With r2SCAN+SOC, we obtain for Sr4Hf3ZrO12 (space group P-1) a spin splitting of the valence band of 0.00 meV, a k-linear spin-splitting coefficient of the valence band of 0.00 eV Å, a conduction-band spin-orbit splitting Δ$_{SO}$ of 0.17 eV, a CB spin splitting of 0.00 meV and a conduction-band spin-splitting coefficient α of 0.00 eV Å.

With r2SCAN+SOC, we obtain for TlBiCu2Cl6 (space group R-3) a spin splitting of the valence band of 0.00 meV, a k-linear spin-splitting coefficient of the valence band of 0.00 eV Å, a CB spin splitting of 0.00 meV and a conduction-band spin-splitting coefficient α of 0.00 eV Å.

With r2SCAN+SOC, we obtain for CsAuI6 (space group P-1) a spin splitting of the valence band of 0.00 meV, a k-linear spin-splitting coefficient of the valence band of 0.00 eV Å, a CB spin splitting of 0.00 meV and a conduction-band spin-splitting coefficient α of 0.00 eV Å.

Calculations on ZrN$_{2}$I$_{4}$ (space group P$\bar{1}$) with r2SCAN+SOC yield a spin splitting of the valence band of 0.00 meV, a k-linear spin-splitting coefficient of the valence band of 0.00 eV Å, a CB spin splitting of 0.00 meV and a conduction-band spin-splitting coefficient α of 0.00 eV Å.

Calculations on SrSiS$_{3}$ (space group P2$_{1}$/c) with r2SCAN+SOC yield a spin splitting of the valence band of 0.00 meV, a k-linear spin-splitting coefficient of the valence band of 0.00 eV Å, a CB spin splitting of 0.00 meV and a conduction-band spin-splitting coefficient α of 0.00 eV Å.

With r2SCAN+SOC, we obtain for BaTiV$_{2}$O$_{8}$ (space group C2/m) a spin splitting of the valence band of 0.00 meV, a k-linear spin-splitting coefficient of the valence band of 0.00 eV Å, a CB spin splitting of 0.00 meV and a conduction-band spin-splitting coefficient α of 0.00 eV Å.

Calculations on C13H13ClN2O3 (space group P21) with r2SCAN+SOC yield a spin splitting of the valence band of 0.00 meV and a CB spin splitting of 0.00 meV.

With r2SCAN+SOC, we obtain for ZnC4N6 (space group Pnma) a spin splitting of the valence band of 0.00 meV, a k-linear spin-splitting coefficient of the valence band of 0.00 eV Å, a CB spin splitting of 0.00 meV and a conduction-band spin-splitting coefficient α of 0.00 eV Å.

With r2SCAN+SOC, we obtain for KLaSiSe$_{4}$ (space group P2$_{1}$) a spin splitting of the valence band of 9 meV, a k-linear spin-splitting coefficient of the valence band of 0.12 eV Å and a CB spin splitting of 3 meV.

With r2SCAN+SOC, we obtain for CaGaSbO$_{5}$ (space group C2/c) a spin splitting of the valence band of 0.00 meV, a k-linear spin-splitting coefficient of the valence band of 0.00 eV Å, a CB spin splitting of 0.00 meV and a conduction-band spin-splitting coefficient α of 0.00 eV Å.

Calculations on Bi$_{3}$O$_{4}$F (space group R$\bar{3}$m) with r2SCAN+SOC yield a spin splitting of the valence band of 0.00 meV, a k-linear spin-splitting coefficient of the valence band of 0.00 eV Å, a CB spin splitting of 0.00 meV and a conduction-band spin-splitting coefficient α of 0.00 eV Å.

Calculations on Ba2BiScTi2O9 (space group Cmmm) with r2SCAN+SOC yield a spin splitting of the valence band of 0.00 meV, a k-linear spin-splitting coefficient of the valence band of 0.00 eV Å, a CB spin splitting of 0.00 meV and a conduction-band spin-splitting coefficient α of 0.00 eV Å.

With r2SCAN+SOC, we obtain for CsGaSiO$_{4}$ (space group P6$_{3}$) a spin splitting of the valence band of 16 meV and a CB spin splitting of 0.00 meV.

With r2SCAN+SOC, we obtain for C$_{13}$H$_{15}$BrF$_{4}$N$_{2}$ (space group Cc) a spin splitting of the valence band of 20 meV, a k-linear spin-splitting coefficient of the valence band of 0.11 eV Å and a CB spin splitting of 0.00 meV.

Calculations on BaCaSi (space group P4/nmm) with r2SCAN+SOC yield a spin splitting of the valence band of 0.00 meV, a k-linear spin-splitting coefficient of the valence band of 0.00 eV Å, a CB spin splitting of 0.00 meV and a conduction-band spin-splitting coefficient α of 0.00 eV Å.

Calculations on Sr2YGaTe5 (space group Cmc21) with r2SCAN+SOC yield a spin splitting of the valence band of 0.00 meV, a k-linear spin-splitting coefficient of the valence band of 0.11 eV Å, a CB spin splitting of 14 meV and a conduction-band spin-splitting coefficient α of 0.71 eV Å.

With r2SCAN+SOC, we obtain for BaScSe$_{3}$ (space group C2/m) a spin splitting of the valence band of 0.00 meV, a k-linear spin-splitting coefficient of the valence band of 0.00 eV Å, a CB spin splitting of 0.00 meV and a conduction-band spin-splitting coefficient α of 0.00 eV Å.

With r2SCAN+SOC, we obtain for Ba2ZrH8 (space group Pnma) a spin splitting of the valence band of 0.00 meV, a k-linear spin-splitting coefficient of the valence band of 0.00 eV Å, a CB spin splitting of 0.00 meV and a conduction-band spin-splitting coefficient α of 0.00 eV Å.

With r2SCAN+SOC, we obtain for strontium fluorosilicate (SrSiF$_{6}$) (space group R$\bar{3}$) a spin splitting of the valence band of 0.00 meV, a k-linear spin-splitting coefficient of the valence band of 0.00 eV Å, a CB spin splitting of 0.00 meV and a conduction-band spin-splitting coefficient α of 0.00 eV Å.

Calculations on Fr$_{2}$YAgI$_{6}$ (space group Fm$\bar{3}$m) with r2SCAN+SOC yield a spin splitting of the valence band of 0.00 meV, a k-linear spin-splitting coefficient of the valence band of 0.00 eV Å, a CB spin splitting of 0.00 meV and a conduction-band spin-splitting coefficient α of 0.00 eV Å.

Calculations on CsRbSiS3 (space group C2/m) with r2SCAN+SOC yield a spin splitting of the valence band of 0.00 meV, a k-linear spin-splitting coefficient of the valence band of 0.00 eV Å, a CB spin splitting of 0.00 meV and a conduction-band spin-splitting coefficient α of 0.00 eV Å.

With r2SCAN+SOC, we obtain for LiTl(NO$_{3}$)$_{2}$ (space group C2/c) a spin splitting of the valence band of 0.00 meV, a k-linear spin-splitting coefficient of the valence band of 0.00 eV Å, a CB spin splitting of 0.00 meV and a conduction-band spin-splitting coefficient α of 0.00 eV Å.

Calculations on K3Be2PaO6 (space group P-3m1) with r2SCAN+SOC yield a spin splitting of the valence band of 0.00 meV, a k-linear spin-splitting coefficient of the valence band of 0.00 eV Å, a CB spin splitting of 0.00 meV and a conduction-band spin-splitting coefficient α of 0.00 eV Å.

Calculations on Hf$_{2}$ON$_{2}$ (space group P1) with r2SCAN+SOC yield a spin splitting of the valence band of 27 meV, a CB spin splitting of 0.00 meV and a conduction-band spin-splitting coefficient α of 0.07 eV Å.

Calculations on Rb$_{2}$CaSn$_{2}$Se$_{4}$ (space group C2/m) with r2SCAN+SOC yield a spin splitting of the valence band of 0.00 meV, a k-linear spin-splitting coefficient of the valence band of 0.00 eV Å, a CB spin splitting of 0.00 meV and a conduction-band spin-splitting coefficient α of 0.00 eV Å.

With r2SCAN+SOC, we obtain for FrAl(NH$_{2}$)$_{4}$ (space group P4/n) a spin splitting of the valence band of 0.00 meV, a k-linear spin-splitting coefficient of the valence band of 0.00 eV Å, a CB spin splitting of 0.00 meV and a conduction-band spin-splitting coefficient α of 0.00 eV Å.

With r2SCAN+SOC, we obtain for NaBi(SO4)2 (space group P21/m) a spin splitting of the valence band of 0.00 meV, a k-linear spin-splitting coefficient of the valence band of 0.00 eV Å, a CB spin splitting of 0.00 meV and a conduction-band spin-splitting coefficient α of 0.00 eV Å.

With r2SCAN+SOC, we obtain for PbBi$_{2}$O$_{4}$ (space group C2/m) a spin splitting of the valence band of 0.00 meV, a k-linear spin-splitting coefficient of the valence band of 0.00 eV Å, a CB spin splitting of 0.00 meV and a conduction-band spin-splitting coefficient α of 0.00 eV Å.

Calculations on C$_{2}$H$_{2}$ClN$_{3}$ (space group Pca2$_{1}$) with r2SCAN+SOC yield a spin splitting of the valence band of 0.00 meV and a CB spin splitting of 0.00 meV.

With r2SCAN+SOC, we obtain for PdAl2Cl8 (space group P21/c) a spin splitting of the valence band of 0.00 meV, a k-linear spin-splitting coefficient of the valence band of 0.00 eV Å, a CB spin splitting of 0.00 meV and a conduction-band spin-splitting coefficient α of 0.00 eV Å.

With r2SCAN+SOC, we obtain for La$_{4}$As$_{2}$O$_{3}$S$_{6}$ (space group Iba2) a spin splitting of the valence band of 0.00 meV and a CB spin splitting of 0.00 meV.

Calculations on Rb$_{3}$KAu$_{2}$H$_{6}$ (space group P$\bar{3}$m1) with r2SCAN+SOC yield a spin splitting of the valence band of 0.00 meV, a k-linear spin-splitting coefficient of the valence band of 0.00 eV Å, a CB spin splitting of 0.00 meV and a conduction-band spin-splitting coefficient α of 0.00 eV Å.